DFT results

OSSb2Te (C2/m, monoclinic); HSE06+D3(BJ); unit cell volume 457.2 Å³; number of formula units Z 4
W2Se3S (Cm); PBE+D3(BJ); unit cell volume 462.5 Å³; number of formula units Z 4
WRu2Al6 (Fmmm); DFT (r2SCAN); unit cell volume 512.8 Å³; number of atoms in the cell 36
ordered Ta0.5Nb0.5W (Pm, monoclinic); DFT-PBEsol; unit cell volume (4 atoms) 65.86 Å³
3R-MoS2; r2SCAN+rVV10; unit cell volume (hexagonal axes, Z = 3) 162.3 Å³
Ba3O9W2 (C2/c, monoclinic); hybrid DFT (HSE06); unit cell volume 800.8 Å³; number of atoms in the cell 56
FeO8P2Tl (C2/m, monoclinic); r2SCAN+U; unit cell volume 288.2 Å³; number of formula units Z 2; volume per atom 12.01 Å³
Cs2Hg3Se4 (Ibam, orthorhombic); DFT-PBE; unit cell volume (36 atoms) 1252 Å³